DFT results

We ran LDA on CaLaSn4 (space group F-43m, cubic) (remark: doubtful) and found that its DOS within ~0.2 eV of E_F is 0.754 states/eV per atom.
When TiNi2Pt (space group P4/mmm) (-3% biaxial strain in the (001) plane) is calculated with PBEsol (remark: doubtful: the average over energy may be far from the value at the Fermi level itself, and can even change the other way), the DOS within ~0.2 eV of E_F is 0.227 states/eV per atom.
We ran r2SCAN on YCo (space group Cmcm, orthorhombic) (-2% uniaxial strain along [100]) and found that its DOS within ~0.2 eV of E_F is 0.920 states/eV per atom, its average v_F is 1.858 10⁵ m/s, its E_strained − E_unstrained is 1.138 meV/atom and its tension-positive uniaxial stress is -1.134 GPa.
We ran PBEsol on Ru4Al5Ge (space group Cmmm, orthorhombic) and found that its DOS within ~0.2 eV of E_F is 0.220 states/eV per atom.
When Mg2TiPb (space group P4/mmm) is calculated with MS2, the DOS within ~0.2 eV of E_F is 0.620 states/eV per atom and the average v_F is 3.850 10⁵ m/s.
We ran PBEsol on Cs2TcF6 (space group P-3m1, trigonal) (remark: doubtful: the average over energy may be far from the value at the Fermi level itself, and can even change the other way) and found that its DOS within ~0.2 eV of E_F is 1.816 states/eV per atom.
We ran vdW-DF2 on Ni6TaSb (space group Cmmm, orthorhombic) (on the lattice of Ni6BiSb) (remark: doubtful: it relaxed to a cell whose proportions differ from the given one's by over 8%) and found that its DOS within ~0.2 eV of E_F is 0.828 states/eV per atom.
We ran mBEEF on Zn2Ni3Si (space group R-3m, rhombohedral) and found that its DOS within ~0.2 eV of E_F is 0.330 states/eV per atom.
We ran PBEsol on SmAu2Ge2 (space group I4/mmm, tetragonal) and found that its DOS within ~0.2 eV of E_F is 2.172 states/eV per atom, its spin polarisation of the electronic states near the Fermi level is 86.08 % and its highest spin magnetic moment among all atomic sites is 5.438 Bohr magnetons.
When Ti2WAl (space group Fm-3m, cubic) is calculated with rev-vdW-DF2, the DOS within ~0.2 eV of E_F is 0.700 states/eV per atom and the average v_F is 3.135 10⁵ m/s.
When FeCoPd6 (space group P4/mmm, tetragonal) (-1.5% biaxial strain in the (001) plane) is calculated with MS-B86bl, the DOS within ~0.2 eV of E_F is 0.773 states/eV per atom, the spin polarisation of the electronic states near the Fermi level is -34.07 % and the highest spin magnetic moment among all atomic sites is 3.375 Bohr magnetons.
When Y2Co4Si3P (space group P4mm, tetragonal) (spins alternating (001) planes) is calculated with SOGGA, the DOS within ~0.2 eV of E_F is 0.621 states/eV per atom, the spin polarisation of the electronic states near the Fermi level is 15.09 %, the highest spin magnetic moment among all atomic sites is 0.295 Bohr magnetons and the energy difference ΔE relative to the calculation started from ferromagnetic (FM) order is 0.00 meV per Co atom.
When cobalt distannide (CoSn2) (space group Fm-3m, cubic) (+1% biaxial strain in the (001) plane, other dimensions held) is calculated with PBEsol, the DOS within ~0.2 eV of E_F is 0.584 states/eV per atom, the average v_F is 5.577 10⁵ m/s, the E_strained − E_unstrained is 2.928 meV/atom and the half-trace of the in-plane stress tensor (compression negative) is 2.394 GPa.
We ran r2SCAN+SOC on TiTa2W5 (space group I4/mmm) and found that its DOS within ~0.2 eV of E_F is 0.819 states/eV per atom.
We ran SCAN on ZrRhAl5 (space group P4/mmm) (-1.6% biaxial strain in the (100) plane) and found that its DOS within ~0.2 eV of E_F is 0.307 states/eV per atom.
We ran LDA on RuRh2Pt (space group I-4m2, tetragonal) and found that its DOS within ~0.2 eV of E_F is 1.220 states/eV per atom and its average v_F is 4.366 10⁵ m/s.